First-principles data

Cs2CrSnBr6 (space group P4/mmm, #123)
functional: r2SCAN+rVV10
remark: the magnetic order is undecided
largest atomic moment: 3.64 μB
magnetisation: 0.14 T
lead of parallel spins over the best other order: 4 meV per magnetic atom

AgFeBr4 (space group I-4, #82)
functional: r2SCAN+rVV10
largest atomic moment: 3.75 μB
magnetisation: 0.00 T
lead of parallel spins over the best other order: -12 meV per magnetic atom

Ta2Co3Ni (space group R-3m, #166)
functional: r2SCAN
largest atomic moment: 1.62 μB
magnetisation: 0.80 T
size of the spin polarisation at Fermi level: 4 %
lead of parallel spins over the best other order: 16 meV per magnetic atom

U2WC3 (space group P-3m1, #164)
functional: r2SCAN
largest atomic moment: 0.95 μB
magnetisation: 0.00 T
size of the spin polarisation at Fermi level: 0.0 %
lead of parallel spins over the best other order: -23 meV per magnetic atom

YFe3CoB4 (space group P21/m, #11)
functional: r2SCAN
largest atomic moment: 1.69 μB
magnetisation: 0.33 T
size of the spin polarisation at Fermi level: 10 %

Mg2FeO4 (space group I41/amd, #141)
functional: r2SCAN+U
largest atomic moment: 3.52 μB
magnetisation: 0.64 T
size of the spin polarisation at Fermi level: 100 %
lead of parallel spins over the best other order: 26 meV per magnetic atom

Na2U3F12 (space group P3)
functional: PBEsol
remark: the magnetic order is undecided
largest atomic moment: 2.22 μB
magnetisation: 0.39 T
size of the spin polarisation at Fermi level: 100 %
lead of parallel spins over the best other order: 1 meV per magnetic atom

ilmenite-type NiMnO3 (space group R-3, #148)
functional: r2SCAN+U
largest atomic moment: 2.57 μB
magnetisation: 0.25 T
lead of parallel spins over the best other order: -62 meV per magnetic atom
observed: ordered moment 2.2 μB (for Mn, neutron diffraction), saturation magnetisation 0.126 T (ilmenite, 298 K)

CrVO3 (space group C2/c)
functional: PBE
largest atomic moment: 2.56 μB
magnetisation: 1.05 T
size of the spin polarisation at Fermi level: 100 %
lead of parallel spins over the best other order: 8 meV per magnetic atom

Fe2PdO4 (space group I41/amd, #141)
functional: r2SCAN+U
largest atomic moment: 3.96 μB
magnetisation: 1.16 T
size of the spin polarisation at Fermi level: 100 %
lead of parallel spins over the best other order: 27 meV per magnetic atom

NaTcCl6 (space group R-3, #148)
functional: r2SCAN+rVV10
largest atomic moment: 1.52 μB
magnetisation: 0.12 T
size of the spin polarisation at Fermi level: 100 %
lead of parallel spins over the best other order: 48.8 meV per magnetic atom

SrOsO2N (space group P2/m, #10)
functional: r2SCAN
remark: the magnetic order is undecided
largest atomic moment: 0.21 μB
magnetisation: 0.00 T
size of the spin polarisation at Fermi level: 0.0 %
lead of parallel spins over the best other order: -3 meV per magnetic atom